DFT results

With MS-PBEl, we obtain for a neutral S vacancy defect (site 1 of 6) in WNbS<sub>3</sub>Se (space group #156) (48-atom cell, from the pure elements) (remark: doubtful: it includes the strain energy of another functional's geometry) a defect formation energy of 3.29 eV. Calculations on a neutral N vacancy defect (site 2 of 8) in Nb<sub>5</sub>Ta<sub>2</sub>HfN<sub>8</sub> (space group #1) (32-atom cell, from the pure elements) with PBEsol (remark: doubtful: it relaxed to a cell whose proportions differ from the given one's by over 8%) yield a defect formation energy of 3.00 eV. With r2SCAN, we obtain for a neutral In vacancy (V_{In}) in inverse perovskite Dy₃InN (In-rich) a defect formation energy of 4.77 eV. Calculations on a neutral O vacancy defect in Nb<sub>2</sub>Sr<sub>4</sub>O<sub>9</sub> (space group #176) (site 6h at 0.45 0.04 0.25, O-rich) with r2SCAN yield a defect formation energy of 5.79 eV. Calculations on a neutral Co vacancy defect in NiCo<sub>8</sub>B<sub>2</sub>Si<sub>4</sub> (space group #121) (30-atom cell, from the pure elements) with HSE06 (remark: doubtful: it includes the strain energy of another functional's geometry) yield a defect formation energy of 0.57 eV. With r2SCAN, we obtain for a neutral Ta vacancy defect in VTaO<sub>5</sub> (space group #14) (site 4e at 0.06 0.25 0.36, Ta-rich) a defect formation energy of 15.91 eV. With SOGGA, we obtain for a neutral Ni vacancy defect (site 2 of 5) in SnNi<sub>14</sub>Mn (space group #123) (32-atom cell, from the pure elements) (remark: doubtful: it includes the strain energy of another functional's geometry) a defect formation energy of 1.75 eV. With LDA, we obtain for a neutral Cu vacancy defect (next to 10 Cu) in Cu<sub>11</sub>CaSi (space group #2) (26-atom cell, from the pure elements) (remark: doubtful: it includes the strain energy of another functional's geometry) a defect formation energy of 1.77 eV. With BLYP, we obtain for a neutral Ni vacancy defect (14-fold site) in Al<sub>4</sub>Ni<sub>2</sub>CoIr (space group #107) (32-atom cell, from the pure elements) (remark: doubtful: it includes the strain energy of another functional's geometry) a defect formation energy of 0.44 eV. Calculations on a neutral Sb vacancy defect in La<sub>2</sub>Sb (space group #139) (Sb-rich) with r2SCAN+rVV10 yield a defect formation energy of 4.70 eV. Calculations on a neutral Ba vacancy in Ba2LuBiO6 (space group Fm-3m) (30-atom cell, from the pure elements) with HSE06 (remark: doubtful: it includes the strain energy of another functional's geometry) yield a defect formation energy of 10.67 eV. With PBEsol, we obtain for a neutral Zn self-interstitial in ZnCa<sub>3</sub> (space group #63) (24-atom cell, Ca-rich) (remark: doubtful) a defect formation energy of 0.50 eV. With SevenNet-l3i5 (machine-learned potential), we obtain for a neutral Mo vacancy defect (site 3 of 3) in CoMo<sub>5</sub>Ta<sub>6</sub> (space group #71) (24-atom cell, from the pure elements) a defect formation energy of 2.62 eV. Calculations on a neutral Ag vacancy defect (site 1 of 2) in SnPbAg<sub>2</sub>Cl<sub>6</sub> (space group #146) (30-atom cell, from the pure elements) with PET-OMat-S (machine-learned potential) yield a defect formation energy of 0.34 eV. Calculations on a neutral Te-on-S antisite (site 3 of 3) in a sheet of Hf2S3Te (36-atom cell, from the pure elements) with r2SCAN+SOC (remark: doubtful: it includes the strain energy of another functional's geometry) yield a defect formation energy of 1.33 eV. With r2SCAN, we obtain for a neutral Ag vacancy defect in AgErBaS<sub>3</sub> (space group #12) (Ag-rich) a defect formation energy of 0.71 eV. Calculations on a neutral N vacancy defect (next to 1 In and 5 Sc) in InSc<sub>6</sub>N<sub>7</sub> (space group #148) (28-atom cell, from the pure elements) with r2SCAN yield a defect formation energy of 3.41 eV. Calculations on a neutral O vacancy defect (next to 1 Ta and 1 Ti) in Ta<sub>2</sub>TiMgO<sub>8</sub> (space group #5) (24-atom cell, from the pure elements) with r2SCAN yield a defect formation energy of 5.44 eV. Calculations on a neutral As vacancy (site 4 of 8) in In3Ga3Al2As8 (space group R3m) (64-atom cell, from the pure elements) with r2SCAN+D3(BJ)-ATM (remark: doubtful) yield a defect formation energy of 2.54 eV. Calculations on a neutral Zn vacancy defect in ZnPt<sub>2</sub>MgBa (space group #119) (25-atom cell, from the pure elements) with r2SCAN yield a defect formation energy of 1.50 eV. Calculations on a neutral Li interstitial defect in CrIn<sub>2</sub>ScS<sub>6</sub> (space group #146) (40-atom cell, from the pure elements) with PBEsol yield a defect formation energy of -1.24 eV. Calculations on a neutral Ba vacancy defect in ordered BaAgAs<sub>0.5</sub>Sb<sub>0.5</sub> (space group #187) (24-atom cell, from the pure elements) with LDA (remark: doubtful) yield a defect formation energy of 4.05 eV. With PET-OMat-S (machine-learned potential), we obtain for a neutral Pd antisite on the Pt site (site 3 of 5) in GaPd<sub>3</sub>Pt<sub>12</sub> (space group #123) (32-atom cell, from the pure elements) a defect formation energy of -0.03 eV. Calculations on a neutral Sr vacancy defect in ZnMg<sub>4</sub>Sr (space group #51) (48-atom cell, from the pure elements) with BEEF-vdW (remark: doubtful: it includes the strain energy of another functional's geometry) yield a defect formation energy of 1.97 eV. With vdW-DF-C09, we obtain for a neutral P antisite on the Sn site in SnPd<sub>4</sub>BaP<sub>2</sub> (space group #123) (32-atom cell, from the pure elements) (remark: doubtful: it includes the strain energy of another functional's geometry) a defect formation energy of 0.47 eV.